Computed values

Calculations on rhombohedral BaRhPt2Ga4 [R-3m] with r2SCAN yield a barium electric field gradient (Vzz) of -2.12 ×10²¹ V/m², an electric field gradient asymmetry η at the barium nucleus of 0.00, a Ba NQCC (absolute value) of 12.1 MHz and a highest Ba NQR frequency of 6.06 MHz.
With r2SCAN+SOC, we obtain for electrons in tetragonal MgGa2Te4 [I-4] a Seebeck coefficient (1e+18 cm⁻³ doping, 600 K) of -574 uV/K, a Seebeck coefficient (1e+19 cm⁻³ doping, 600 K) of -378 uV/K, a Seebeck coefficient (1e+20 cm⁻³ doping, 600 K) of -203 uV/K and a Seebeck coefficient (1e+21 cm⁻³ doping, 600 K) of -92 uV/K.
Calculations on orthorhombic Ag2SbOF5 [Imm2] with HSE06 (remark: doubtful: two programs disagree under PBEsol) yield a calculated smallest valence-to-conduction band gap at the same k-point of 3.101 eV.
With r2SCAN+rVV10, we obtain for monoclinic C10H17N3O4 [P2_1] a V/N of 8.0 A^3/atom.
With r2SCAN, we obtain for rhombohedral ScAlCr2S6 [R3] a depth of the other spin channel's band edge below the valence band maximum of 0.16 eV and an opposite-spin conduction band edge above the CBM of 0.53 eV.
With r2SCAN, we obtain for AgAuF6 [P312] (at 300 K) an ω at 50% κph accumulation of 37 1/cm and an ω at 90% κph accumulation of 140 1/cm.
Calculations on rhombohedral CaYS2 [R-3m] with r2SCAN yield an Eliashberg coupling constant λ of 0.34, a Σλ_ν/λ for the three lowest phonon branches (ν = 1–3) of 47 %, a superconducting transition temperature of 0.00 K, a superconducting critical temperature Tc (anisotropic calculation) of 0.00 K, a renormalized Sommerfeld coefficient γ0(1 + λep) of 4.2 mJ/(K² mol of formula units) and a N_↑(EF) + N_↓(EF) of 0.33 per eV per atom.
Calculations on SrPuO2(TeO3)2 [C2/m] with r2SCAN+rVV10 yield a μ0M of 0.12 T.